[DFT-PBEsol] SnZrSe4 in No. 82 (remark: doubtful): hole effective mass m_h* harmonically averaged over directions = 0.648 m_e
[vdW-DF-C09] ZnTe, ε = +3% along [111], all other strain components zero: hole effective mass m_h* harmonically averaged over directions = 0.176 m_e, strain energy per atom = 6.949 meV/atom, tension-positive uniaxial stress = 2.523 GPa; vs lab value: unstrained ZnTe (zincblende, F-43m): hole mass 0.6 m_e
[WC] Al3AsSb2 in P3m1, -3% uniaxial strain along [0001]: hole effective mass m_h* harmonically averaged over directions = 0.267 m_e
[DFT-PBEsol] OsRu3P8 in No. 12: hole effective mass m_h* harmonically averaged over directions = 0.341 m_e, VRH shear modulus G = 151.6 GPa, modulus of elasticity (Hill average) = 367.5 GPa, highest Γ-point phonon frequency of the simulation cell = 518.0 cm^-1, energy relative to the composition-weighted average of RuP2 and OsP2 in their Pnnm forms = -0.980 meV/atom, polycrystalline Poisson's ratio ν (Hill average) = 0.212
[PW91] BeZnS2 in P-4m2, +1% uniaxial strain along [100]: hole effective mass m_h* harmonically averaged over directions = 0.447 m_e
[DFT-PBEsol] ordered PbTi0.5Zr0.5O3 in No. 124: hole effective mass m_h* harmonically averaged over directions = 0.463 m_e
[DFT (LDA)] InP, under an applied pressure of 4 GPa: hole effective mass m_h* harmonically averaged over directions = 0.147 m_e, VRH shear modulus G = 33.23 GPa, modulus of elasticity (Hill average) = 88.63 GPa, elastic stiffness c11 = 116.3 GPa, elastic stiffness c12 = 74.93 GPa; vs lab value: InP (F-43m) at ambient pressure: shear modulus 34 GPa, Young's modulus 95 GPa (polycrystal); InP (cubic, F-43m) at ambient pressure: C11 102 GPa (single crystal, 298 K); InP (zincblende, F-43m) at ambient pressure: hole mass 0.6 m_e, C12 56.1 GPa (300 K)
[DFT-r2SCAN] AlBN2 in P-4m2, +4.5% shear strain between [001] and [100]: hole effective mass m_h* harmonically averaged over directions = 1.214 m_e, strain energy per atom = 11.22 meV/atom, τ_shear = 9.928 GPa
[GLLB-SC] ordered Hg0.5Zn0.5S0.5Se0.5 in No. 160: hole effective mass m_h* harmonically averaged over directions = 0.188 m_e
[DFT-PBE] KTaO3 in No. 221, -1.2% isotropic strain within the (001) plane (remark: doubtful): hole effective mass m_h* harmonically averaged over directions = 1.436 m_e
[DFT-PBE] BaMg2Sb2 in No. 164: hole effective mass m_h* harmonically averaged over directions = 0.233 m_e
[LDA (VWN)] B3 ZnO, -1.5% isotropic strain within the (111) plane: hole effective mass m_h* harmonically averaged over directions = 0.389 m_e; vs lab value: unstrained ZnO (wurtzite, P63mc): hole mass 0.59 m_e (single value)